Simulation summary

CaAg2F8 (I422)
functional: r2SCAN+SOC
number density of carriers of each sign without doping at 900 K: 2.3e+16 per cm³

Sn3MnSr4O12 (Im-3m)
functional: r2SCAN+U
remark: has imaginary modes; without LO-TO splitting
maximum zone-center phonon frequency (no LO-TO splitting): 835 cm^-1